First-principles data

We ran WC on SiS2 (Pa-3) (remark: doubtful: it includes the strain energy of another functional's geometry) and found that its energy difference ΔE with respect to the P6322 phase is 122.3 meV atom⁻¹.